Cr1.5Ta1.5B4 [Immm], randomly mixed alloy by DFT-r2SCAN → heat of mixing 60.9 meV per atom, Ω (regular solution model) 0.568 eV per shared site, density 9.89 g cm⁻³, relative volume deviation from Vegard's law 2.3 %
MgGexSi1−xAs2 (x = 0.5) [I-42d], randomly mixed alloy by DFT-r2SCAN → heat of mixing 0.6 meV per atom, Ω (regular solution model) 0.010 eV per shared site, density 3.88 g cm⁻³, relative volume deviation from Vegard's law 0.0 %
Nb0.75Mo0.25Pt [Pmma], random alloy by DFT-r2SCAN → heat of mixing -12.2 meV per atom, Ω (regular solution model) -0.131 eV per shared site, total spin moment per atom 0.00 μ_B/atom, density 15.04 g cm⁻³, relative volume deviation from Vegard's law -0.4 %
Ti2Ga0.5Sn0.5C [P63/mmc], randomly mixed alloy by DFT-r2SCAN → heat of mixing -22.3 meV per atom, Ω (regular solution model) -0.358 eV per shared site, density 5.90 g cm⁻³, relative volume deviation from Vegard's law -0.1 %
MoxMn1−xO2 (x = 0.75) [P42/mnm], randomly mixed alloy by r2SCAN+U → heat of mixing -21.2 meV per atom, Ω (regular solution model) -0.339 eV per shared site, total spin moment per atom 0.75 μ_B/atom, density 5.79 g cm⁻³, relative volume deviation from Vegard's law 2.8 %
Hf3GeSi [P4/mbm], randomly mixed alloy by DFT-r2SCAN → heat of mixing 1.8 meV per atom, Ω (regular solution model) 0.018 eV per shared site, density 11.52 g cm⁻³, relative volume deviation from Vegard's law 0.0 %
Ba2YRu0.5Ir0.5O6 [Fm-3m], randomly mixed alloy by DFT-r2SCAN → heat of mixing 0.9 meV per atom, Ω (regular solution model) 0.036 eV per shared site, total spin moment per atom 0.00 μ_B/atom, density 6.90 g cm⁻³, relative volume deviation from Vegard's law 0.0 %
Sr0.371Ba0.629O2 [I4/mmm], random alloy by DFT-r2SCAN → heat of mixing 10.4 meV per atom, Ω (regular solution model) 0.134 eV per shared site, density 5.30 g cm⁻³, relative volume deviation from Vegard's law 1.2 %